DFT results

formula; space group; method; result
Ba6Au3Sb; P2_1/m, no. 11; r2SCAN; "E_hull 41 meV atom⁻¹; E_coh 3.29 eV per atom; Fermi-level density of states 0.59 per eV per atom; γ_bare 13.9 mJ/(mol K²); ρ_calc 6.01 g/cm^3; formation energy with SOC -0.784 eV per atom"
Cu6MnO8; Fm-3m, no. 225; r2SCAN+U; "E_hull 79 meV atom⁻¹; Fermi-level density of states 0.23 per eV per atom; γ_bare 8.2 mJ/(mol K²); ρ_calc 5.06 g/cm^3"